Computed values

In experiments on V0.75Ti0.25 (alloy, bcc, Im-3m), the Sommerfeld coefficient is 10.6 mJ/(mol K²) (normal state). At the r2SCAN meta-GGA level, TiV3 (No. 225) shows an E_hull of 21 meV atom⁻¹, a crystal binding energy relative to isolated atoms of 4.67 eV/atom, a N(EF) of 1.18 per eV per atom, a γ_band of 11.16 mJ/(mol K²) and a calculated density of 5.59 g/cm3.
At the r2SCAN meta-GGA level, Mg6NbGa12 (No. 148) shows an E_hull of 138 meV atom⁻¹, a crystal binding energy relative to isolated atoms of 2.73 eV/atom, a N(EF) of 0.43 per eV per atom, a γ_band of 19.2 mJ/(mol K²) and a calculated density of 5.28 g/cm3.
According to r2SCAN meta-GGA, Sc4ZrZn5 (No. 123) has an E_hull of 5 meV atom⁻¹, a crystal binding energy relative to isolated atoms of 3.30 eV/atom, a N(EF) of 0.68 per eV per atom, a γ_band of 15.9 mJ/(mol K²) and a calculated density of 5.38 g/cm3.
According to r2SCAN meta-GGA, V5P2N (Pbam) has an E_hull of 24 meV atom⁻¹, a crystal binding energy relative to isolated atoms of 5.34 eV/atom, a N(EF) of 0.49 per eV per atom, a γ_band of 9.20 mJ/(mol K²) and a calculated density of 6.01 g/cm3.
According to r2SCAN meta-GGA, BaIn3Sn2 (C2/m) has an E_hull of 32 meV atom⁻¹, a crystal binding energy relative to isolated atoms of 3.00 eV/atom, a N(EF) of 0.33 per eV per atom, a γ_band of 4.68 mJ/(mol K²), a calculated density of 6.39 g/cm3 and a ΔEf with SOC of -0.378 eV/atom.
At the r2SCAN meta-GGA level, Zr4SnGeC2 (No. 187) shows an E_hull of 41 meV atom⁻¹, a crystal binding energy relative to isolated atoms of 6.53 eV/atom, a N(EF) of 0.31 per eV per atom, a γ_band of 5.92 mJ/(mol K²), a calculated density of 6.96 g/cm3 and a ΔEf with SOC of -0.892 eV/atom.
At the r²SCAN+U level, NaNp2F8 (No. 2) shows an E_hull of 40 meV atom⁻¹, a N(EF) of 0.71 per eV per atom, a γ_band of 18.5 mJ/(mol K²), a calculated density of 6.94 g/cm3 and an electronic density of states N(EF) with SO coupling of 0.78 per eV per atom.
According to r²SCAN+rVV10, LaSnSb2 (P4/mmm) has an E_hull of 107 meV atom⁻¹, a crystal binding energy relative to isolated atoms of 4.00 eV/atom, a N(EF) of 0.57 per eV per atom, a γ_band of 5.36 mJ/(mol K²), a calculated density of 7.47 g/cm3 and a ΔEf with SOC of -0.677 eV/atom.
At the r2SCAN meta-GGA level, Sc2NbRu3 (No. 65) shows an E_hull of 7 meV atom⁻¹, a crystal binding energy relative to isolated atoms of 6.19 eV/atom, a N(EF) of 0.28 per eV per atom, a γ_band of 3.96 mJ/(mol K²) and a calculated density of 8.35 g/cm3.
At the r2SCAN meta-GGA level, Ti5CoSn3 (P63/mcm) shows an E_hull of 10 meV atom⁻¹, a crystal binding energy relative to isolated atoms of 4.60 eV/atom, a N(EF) of 0.79 per eV per atom, a γ_band of 16.74 mJ/(mol K²), a calculated density of 6.83 g/cm3 and a ΔEf with SOC of -0.387 eV/atom.
According to r2SCAN meta-GGA, CoPt3 (No. 187) has an E_hull of 77 meV atom⁻¹, a crystal binding energy relative to isolated atoms of 5.50 eV/atom, a N(EF) of 0.99 per eV per atom, a γ_band of 9.32 mJ/(mol K²), a calculated density of 18.47 g/cm3 and a ΔEf with SOC of -0.045 eV/atom.
According to r2SCAN meta-GGA, Zr3SnC (No. 63) has an E_hull of 0.0 meV atom⁻¹, a crystal binding energy relative to isolated atoms of 6.38 eV/atom, a N(EF) of 0.48 per eV per atom, a γ_band of 5.70 mJ/(mol K²), a calculated density of 7.06 g/cm3 and a ΔEf with SOC of -0.793 eV/atom.